According to Boltzmann equation in r2SCAN, with S's mass set to 79, PdS (#131) (temperature: 300, mass of: S, mass: 79.0) (remark: without scattering by electrons) has a lattice thermal conductivity along b at 300 K by the Boltzmann equation in r2SCAN, with one element's mass changed of 31.63 W/(m K) and a lattice thermal conductivity along c at 300 K by the Boltzmann equation in r2SCAN, with one element's mass changed of 22.79 W/(m K).
According to Boltzmann equation in r2SCAN+rVV10, with Hg's mass set to 112.4, stannite Cu2HgGeTe4 (temperature: 300, mass of: Hg, mass: 112.4) (remark: without scattering by electrons) has a lattice thermal conductivity along b at 300 K by the Boltzmann equation in r2SCAN, with one element's mass changed of 3.75 W/(m K) and a lattice thermal conductivity along c at 300 K by the Boltzmann equation in r2SCAN, with one element's mass changed of 2.94 W/(m K).